DFT results

Within PBEsol, NaZnSeH (R-3m) is found to have an elastic constant C13 of 20.45 GPa, an elastic constant C33 of 40.70 GPa, an elastic constant C44 of 20.00 GPa, a Poisson's ratio (Hill average) of 0.251, a longitudinal speed of sound in a polycrystal of 4.018 km/s and a transverse speed of sound in a polycrystal of 2.317 km/s. Within r2SCAN + spin-orbit coupling, hole transport in lithium orthogermanate (Li4GeO4) (Cmcm, orthorhombic) is found to have a Seebeck coefficient at 900 K (doping 1e+18 per cm³) of 883 μV/K, a Seebeck coefficient at 900 K (doping 1e+19 per cm³) of 685 μV/K, a Seebeck coefficient at 900 K (doping 1e+20 per cm³) of 487 μV/K and a Seebeck coefficient at 900 K (doping 1e+21 per cm³) of 290 μV/K.